Computed values

We ran r2SCANh on PdP₂O₆ (#53) and found that its unit-cell volume is 244.8 Å³ and its number of formula units Z is 2.
We ran PBE+U on V₂PO₅ (#15) and found that its unit-cell volume (Z = 4) is 377.6 Å³ and its volume per atom is 11.80 Å³.
When CeGdSe₄S₂ (#38) is calculated with r2SCAN+rVV10, the unit-cell volume (16 atoms) is 362.4 Å³.
When InGaPSb (P3m1) is calculated with PBEsol, the conventional cell volume is 215.8 Å³, the number of atoms in the cell is 8 and the volume per atom is 26.97 Å³.
We ran HSE06 on CaRhAl (#189) and found that its unit cell volume (Z = 3) is 171.0 Å³ and its volume per atom is 19.00 Å³.
When ordered Al₀.₂₅In₀.₇₅P₀.₅Sb₀.₅ (#42) is calculated with PET-MAD-S 1.6 (machine-learned potential), the volume of the conventional unit cell (32 atoms) is 914.9 Å³.
We ran r2SCAN+rVV10 on Lu₂PSe (#194) and found that its cell volume is 171.9 Å³ and its number of formula units Z is 2.
We ran LDA on CsBrF₆ (#166) and found that its unit cell volume (hexagonal axes) is 371.1 Å³ and its number of formula units Z is 3.
We ran r2SCAN on RbTi₂O₄ (#2) and found that its volume of the unit cell is 392.0 Å³ and its number of formula units Z is 4.
When Sb₂Se₅ (#43) is calculated with PBEsol, the unit-cell volume (56 atoms) is 2143 Å³.
We ran r2SCAN on YIn₂Sc₃O₆ (#12) and found that its volume of the unit cell (Z = 2) is 377.4 Å³.
When Ta₂WSi₆ (#21) is calculated with PET-OMat-S (machine-learned potential), the cell volume (Z = 2) is 257.9 Å³.
We ran HSE12s on La₂Cu₂In (#71) and found that its volume of the conventional unit cell (Z = 2) is 245.9 Å³ and its volume per atom is 24.59 Å³.
When Ni₂In₃ (#164) is calculated with PBEsol, the unit cell volume (Z = 1) is 86.68 Å³.
We ran HISS on TaFe₄Pd (#216) and found that its unit cell volume (24 atoms) is 329.3 Å³.
When SiO2 (P6222) is calculated with SevenNet-l3i5 (machine-learned potential), the volume of the unit cell (9 atoms) is 126.2 Å³ and the volume per atom is 14.02 Å³.